Computed values

Calculations on Ni2Al in Cmc21 with r2SCAN yield a lowest zone-centre optic mode frequency (negative when imaginary) of 80.04 cm-1.
With MACE-MPA-0 (machine-learned potential), we obtain for Al₅As₂Sb₃ in R3m (using the Ga₅As₂Sb₃ cell parameters) a lowest zone-centre optic mode frequency (negative when imaginary) of 38.65 cm-1.
With PET-OMat-S (machine-learned potential), we obtain for Zr₂GaN in R3̄m a lowest zone-centre optic mode frequency (negative when imaginary) of 118.0 cm-1.
Calculations on LiGaSeS in I2₁2₁2₁ (+0.75% equibiaxial strain in (001)) with r2SCAN yield a lowest zone-centre optic mode frequency (negative when imaginary) of 91.05 cm-1, an average electronic part of the relative permittivity of 4.953 and a directionally averaged long-wavelength refractive index of 2.225.
Calculations on Sr2MnSnO6 in I4/m (on the lattice of Sr2TiSnO6) with PBEsol yield a lowest zone-centre optic mode frequency (negative when imaginary) of -44.02 cm-1.
Calculations on LaLuCu₂O₂Se₂ in P4mm (-1% equibiaxial strain in (100)) with PBEsol yield a lowest zone-centre optic mode frequency (negative when imaginary) of 56.78 cm-1.
With r2SCAN, we obtain for YAgS₂ in P2₁2₁2₁ (using the YAgSe₂ cell parameters) a lowest zone-centre optic mode frequency (negative when imaginary) of 11.58 cm-1.
Calculations on Fr₂ZnF₅ in P4/mmm (ε = +2% along [110], all other strain components zero) with PET-MAD-S 1.6 (machine-learned potential) yield a lowest zone-centre optic mode frequency (negative when imaginary) of 36.47 cm-1.
With HSE06+D3(BJ), we obtain for CH₅NO₂ in Pc (pressurized to 4 GPa) a lowest zone-centre optic mode frequency (negative when imaginary) of 55.88 cm-1.
With PBEsol, we obtain for ZnWO4 in I41/a (remark: doubtful: it relaxed to a cell whose proportions differ from the given one's by over 8%) a lowest zone-centre optic mode frequency (negative when imaginary) of -92.54 cm-1.
Calculations on GeMg₄SeTe₄ in I4/mmm (pressurized to 4 GPa) with PBEsol yield a lowest zone-centre optic mode frequency (negative when imaginary) of -77.37 cm-1.
Calculations on MgAg₂Al₂ in C2/m (pressurized to 4.5 GPa) with HSE06 yield a lowest zone-centre optic mode frequency (negative when imaginary) of 66.83 cm-1.